When TlFeBr2F (P4/mmm) is calculated with HSE06, the calculated minimum direct band gap is 2.29 eV and the calculated SOC-corrected band gap is 1.96 eV. We ran r2SCAN+rVV10 on Rb2PuCl5 (Pnma, orthorhombic) and found that its K/μ is 1.86, its longitudinal wave velocity is 3.00 km s⁻¹, its transverse wave speed cT is 1.68 km s⁻¹, its Debye sound velocity vD is 1.87 km s⁻¹, its θD is 181 K and its lower limit of lattice thermal conductivity is 0.38 W m⁻¹ K⁻¹. When La6ON5 (C2/m, monoclinic) is calculated with r2SCAN, the mean atomic volume is 18.4 Å³ per atom. We ran PBEsol+DMFT on Hf2Rh (P-3m1, trigonal) and found that its largest local d moment surviving at long times in the paramagnet is 0.029 Bohr magnetons, its maximum equal-time d-shell moment is 1.251 Bohr magnetons and its quasiparticle mass enhancement is 1.020. When Al2LaInSi (I4mm, tetragonal) is calculated with SCAN (remark: doubtful: it includes the strain energy of another functional's geometry), the ΔHf is -0.38 eV/atom. When the CrB-type NiB(010)/monoclinic Ga2O3(100) interface is calculated with r2SCAN+rVV10 (remark: this method failed a lab check: work of separation), the interfacial work of separation is 1.17 J/m². When the Bi(0001)/LiGaO2(010) interface is calculated with r2SCAN+rVV10, the interfacial separation is 2.36 Å. When anti-CdI2-type dititanium monoxide (P-3m1, trigonal) is calculated with r2SCAN, the phonon energy at 50% accumulation of the 77 K electrical resistivity is 27 meV. We ran r2SCAN on Mg3Pt12Sb (P4/mmm, tetragonal) (remark: metallic, and in good metals electrons carry most of the heat) and found that its electronic heat conductivity λe at 300 K by the Wiedemann–Franz–Lorenz law is 22 W m⁻¹ K⁻¹, its K/μ is 2.79, its longitudinal wave velocity is 4.26 km s⁻¹, its transverse wave speed cT is 2.10 km s⁻¹, its Debye sound velocity vD is 2.35 km s⁻¹, its θD is 281 K and its lower limit of lattice thermal conductivity is 0.76 W m⁻¹ K⁻¹. We ran r2SCAN on Cu4AgZn8 (I4/mmm, tetragonal) and found that its spectral reflectance R(λ) at 450 nm is 75 %, its spectral reflectance R(λ) at 550 nm is 75 %, its spectral reflectance R(λ) at 633 nm is 75 % and its spectral reflectance R(λ) at 650 nm is 75 %. When a Cu/BeTe(110) stack is calculated with r2SCAN with HSE06 band edges (remark: this method failed a lab check: a barrier's change between two contacts on one III–V crystal; this method failed a lab check: a barrier's change between two nitrides or other such compounds on Si or Ge), the barrier height ΦBn is 1.77 eV and the barrier height ΦBp is 0.637 eV. When ordered In0.5Al0.5Sb (I-42d, tetragonal) is calculated with HSE06+SOC, the undoped a-axis Seebeck coefficient at 600 K is -558 μV/K, the undoped a-axis Seebeck coefficient at 900 K is -376 μV/K, the intrinsic Seebeck coefficient along the c axis at 600 K is -512 μV/K and the intrinsic Seebeck coefficient along the c axis at 900 K is -311 μV/K. We ran r2SCAN on Bi3O4At (P4/mmm) and found that its energy spacing of the two uppermost valence bands is 0.52 eV. We ran r2SCAN shifted to the HSE06 gap on CaHfO3 (R-3c) and found that its static refractive index n(0) is 1.95, its clamped-ion dielectric permittivity ε(∞) is 3.81, its n(589 nm) is 1.98, its optical birefringence (λ → ∞) is 0.039, its birefringence Δn at 589 nm is 0.040 and its Abbe value is 44. When ordered Bi2S0.5Te0.5Se2 (Cm, monoclinic) is calculated with HSE06+D3, the calculated VBM–CBM gap is 0.85 eV. We ran r2SCAN+U on ZnNiP4O12 (C2/c, monoclinic) (600 K) and found that its 100 × F_cubic/F_harmonic at classical thermal displacements is 18. When an Al0.6875In0.3125P/Al0.5Ga0.5As0.75P0.25 heterostructure, (001) orientation, at the in-plane lattice constant of Al0.375Ga0.625P is calculated with HSE06+SOC, the CBO (Al0.5Ga0.5As0.75P0.25 − Al0.6875In0.3125P) is 0.201 eV, the VBO (Al0.6875In0.3125P − Al0.5Ga0.5As0.75P0.25) is -0.499 eV, the calculated energy gap of Al0.6875In0.3125P is 2.00 eV and the calculated energy gap of Al0.5Ga0.5As0.75P0.25 is 1.70 eV. When Y2CBr2 (R-3m, rhombohedral) (300 K) is calculated with r2SCAN+rVV10, the median mean free path Λ of thermal energy carriers is 38 nm, the median group velocity of heat-carrying phonons is 2.6 km s⁻¹ and the median τ of heat-carrying phonons is 12 ps. We ran HSE06 on Sb on Te's site in PtTeSe4 (C2/m) and found that its (+1/0) donor level above the valence band is 0.23 eV, its (+1/0) donor level below the conduction band is 0.19 eV, its (0/-1) acceptor level above the valence band is 0.37 eV and its (0/-1) acceptor level below the conduction band is 0.06 eV. We ran r2SCAN+rVV10 on CdS (cadmium(II) sulfide) (P3_221, trigonal) (remark: doubtful) and found that its highest Γ-point phonon frequency of the simulation cell is 281.5 1/cm. When a (010)-oriented surface of Zr3ZnO (Cmcm, orthorhombic) (terminated by a half-occupied layer of O over Zr) is calculated with r2SCAN, the O surface-atom displacement along the outward normal, referenced to the slab center is -0.29 Å. When Ga4BAs5 (I-4m2, tetragonal) (+1% [100] uniaxial strain) is calculated with HSE06, the calculated Eg^dir is 1.130 eV, the strain energy per atom is 0.883 meV atom⁻¹ and the uniaxial stress (+ tensile, − compressive) is 1.346 GPa. When MnTaO4 (P-1, triclinic) is calculated with r2SCAN+U, the B0 is 177 GPa. When Rb2Se3O7 (P-1, triclinic) is calculated with r2SCAN, the number of electrons in occupied 4p states per Rb atom is 6.0, the barycentre of the filled part of the Rb 4p band referenced to the valence band edge Ev is -8.80 eV, the number of electrons in occupied 4p states per Se atom is 2.2, the barycentre of the filled part of the Se 4p band referenced to the valence band edge Ev is -4.54 eV, the number of electrons in occupied 2p states per O atom is 4.9 and the barycentre of the filled part of the O 2p band referenced to the valence band edge Ev is -2.33 eV.